DFT results

[r²SCAN+U] cobalt(II) niobate (100) surface [Pbcn, no. 60], terminated by half a plane of Co over O: local magnetic moment of the topmost Co atoms = 2.39 μ_B
[r²SCAN] Hägg carbide (C2Fe5), (001) slab, terminated by FeC over Fe: local magnetic moment of the topmost Fe atoms = 2.83 μ_B
[r²SCAN] Fe7Pt (211) surface [Im-3m, no. 229], terminated by half a plane of Fe over Fe3Pt: local magnetic moment of the topmost Fe atoms = 3.02 μ_B, local magnetic moment of the topmost Pt atoms = 0.48 μ_B
[r²SCAN] Co2VAl [Fm-3m], (111) surface, ending in half a plane of Al over Co: local magnetic moment of the topmost Co atoms = 1.35 μ_B